Simulation summary

r2SCAN run on Sr2TeF2 [P-3m1] finished: cell volume per atom = 24.5 Å³/atom
the study of a defect (r²SCAN, against HSE06's band edges) run on SiBCP [P3m1], interstitial H atom finished: formation energy of the defect with the Fermi level at mid-gap, under growth conditions that favour it = 2.30 eV